Simulation summary

Formula; Symmetry; System; Method; Density of states N(E) averaged over approximately E_F ± 0.2 eV [states/eV per atom]; avg. Fermi velocity v_F [10⁵ m/s]
AuAg2Zn; I4/mmm; on the lattice of AuCu2Zn; rev-vdW-DF2; 0.245; 13.43